First-principles data

WTaN2 (P3m1, #156) by PBEsol -> volume of the conventional unit cell (Z = 1) 48.89 Å³
NaInSnCl4 (P21/m) by r²SCAN+rVV10 -> unit cell volume (Z = 2) 427.3 Å³
Ge4SSe2Te (Cmmm) by HSE06 -> cell volume V 360.6 Å³, number of atoms in the cell 16
CaCd2ZnTe4 (R3m, #160) by LDA -> cell volume V (hexagonal axes) 807.5 Å³, number of atoms in the cell 24
AlHfPtPd (F-43m) by SevenNet-l3i5 (machine-learned potential) -> unit cell volume 265.6 Å³, number of formula units Z 4
LaNi2In (Pmma, #51) by r²SCAN -> unit cell volume (8 atoms) 154.6 Å³
SrAg10In2 (Fmmm) by r²SCAN -> cell volume V (Z = 4) 1048 Å³
BaHgZn (Pnma) by r²SCAN -> unit cell volume (Z = 4) 340.4 Å³
AlNO4 (P3121, #152) by SevenNet-0 (machine-learned potential) -> cell volume V (Z = 3) 189.6 Å³, volume per atom 10.53 Å³
Sn2SbNbO6 (Pmm2) by SevenNet-0 (machine-learned potential) -> conventional cell volume 162.5 Å³, number of atoms in the cell 10, volume per atom 16.25 Å³
PbZr3O4F6 (Fm-3m, #225) by PBEsol -> unit cell volume 1296 Å³, number of atoms in the cell 112, volume per atom 11.57 Å³
RaCuMn2O6 (Cm) by r²SCAN -> cell volume (Z = 2) 278.0 Å³, volume per atom 13.90 Å³
Pt8Sb (I4/mmm, #139) by SevenNet-0 (machine-learned potential) -> unit-cell volume 291.5 Å³, number of atoms in the cell 18
nickel diselenide (P-3m1, #164) by r²SCAN+rVV10 -> cell volume V (3 atoms) 54.15 Å³, volume per atom 18.05 Å³
Bi3InSe6 (R3m, #160) by r²SCAN+rVV10 -> cell volume V (hexagonal axes, 30 atoms) 843.6 Å³
CsPaO3 (P63/mmc, #194) by r²SCAN -> unit cell volume 567.6 Å³, number of formula units Z 6
BaLa2Ru (R-3m, #166) by r²SCAN -> unit-cell volume (hexagonal axes) 477.8 Å³, number of formula units Z 3
cubic Laves phase HfZn2 by PBEsol -> volume of the unit cell 378.6 Å³, number of formula units Z 8
Pb3ZnGe5O14 (P321) by PBEsol -> volume of the conventional unit cell (23 atoms) 309.3 Å³
Ba2O2Te (C2/m) by r²SCAN+D3(BJ)-ATM -> unit cell volume (Z = 2) 258.8 Å³
Ge3SeTe2 (Pmmn, #59) by r²SCAN -> unit-cell volume 309.6 Å³, number of formula units Z 2
Li2Mn2GeTe5 (Cmc21, #36) by r²SCAN -> conventional cell volume (40 atoms) 1246 Å³
SrCuSF (P4/nmm, #129) by r²SCAN -> conventional cell volume (8 atoms) 134.5 Å³, volume per atom 16.81 Å³
NaCoH2BP2O9 (P21/c) by r²SCAN+U -> cell volume (64 atoms) 679.0 Å³, volume per atom 10.61 Å³